Simulation summary

[HSE06 with spin–orbit coupling] Cu2MgS2 [P-3m1], holes: thermopower at 900 K for a doping level of 1e+18 cm⁻³ = 736 μV/K, thermopower at 900 K for a doping level of 1e+19 cm⁻³ = 538 μV/K, thermopower at 900 K for a doping level of 1e+20 cm⁻³ = 344 μV/K, thermopower at 900 K for a doping level of 1e+21 cm⁻³ = 177 μV/K